Computed values

Within r2SCAN+D3(BJ), NbMoS$_3$Se (No. 156) (+0.75% [11$\bar{2}$0] uniaxial strain) is found to have a lowest zone-centre optic mode frequency (negative when imaginary) of 26.02 cm^-1.
Li$_4$Cu$_2$GaGe (No. 115) was studied in r2SCAN, where its small-sphere absorption in water over the 400–700 nm range equals 47 μm²/μm³ and its small-sphere absorption in water over the 700–1350 nm range equals 1.7 μm²/μm³.
Within r2SCAN, Ba$_2$RhPdSn$_4$ (No. 38) (-3% biaxial strain parallel to (100)) is found to have a unit-cell edge length a of 8.016 Å, a b of 4.277 Å, a unit cell dimension c of 12.39 Å, a D$_{calc}$ of 7.495 g/cm³, a mean distance to the closest neighbouring atom of 2.913 Å and a min. Pd–1NN distance of 2.772 Å.
GeSiAsP (No. 156) (T = 300 K) was studied in r2SCAN+rVV10, where its force from third-order IFCs as % of that from second-order IFCs at classical thermal displacements equals 15, its percentage of the inverse lifetime of heat-carrying phonons due to four-phonon collisions equals 8 and its coherence contribution to lattice thermal conductivity in percent equals 0.00.